DFT results

When La2Au3Sb (Pmm2, #25) is calculated with r²SCAN, the magnetic moment per formula unit is 0.00 μB.
We ran r²SCAN on Sc2RuIr (Fm-3m) and found that its magnetic moment is 0.00 μB per formula unit.
We ran r²SCAN on K5InSn3 (P21/m, #11) and found that its magnetic moment is 0.00 μB per formula unit.
We ran r²SCAN+rVV10 on Ruddlesden-Popper Ba3Zr2S7 (P42/mnm, #136) and found that its total spin moment is 0.00 μB per formula unit.
When C15 Laves phase CeIr2 is calculated with LDA, the magnetic moment is 0.00 μB per formula unit.
We ran OFR2 on FeAl (Pm-3m) (remark: other calculations of this phase find no net moment) and found that its total spin moment is 0.68 μB per formula unit.
When VP2S6 (R3, #146) is calculated with LDA (remark: another spin order may be lower), the net magnetic moment is 1.00 μB/formula unit.
When Ag8Mg3Ga4IrF28 (Pm, #6) is calculated with HSEsol, the magnetic moment is 1.00 μB per formula unit.
When TmAl3(BO3)4 (R32) is calculated with r²SCAN+rVV10 (remark: 4f moments left out), the net magnetic moment per formula unit is 0.00 μB.
We ran r²SCAN on Mn3Fe7Ni2Pd2 (P4mm) (remark: another spin order may be lower) and found that its total spin moment is 31.25 μB per formula unit.
When L21 MnCu2Al is calculated with PBEsol, the net moment is 3.45 μB/formula unit.
We ran r²SCAN+U+rVV10 on NiSi(OH)6 (R3, #146) (remark: the magnetic order is undecided) and found that its magnetic moment is 2.00 μB/formula unit.